r2SCAN+U, for one domain at 0 K run on NaCr(SeO3)2 (P3) finished: abs(d33) = 4.4 pC/N
r2SCAN, for one domain at 0 K run on Ba₂MoO₅ (#108) finished: abs(d33) = 20.6 pC/N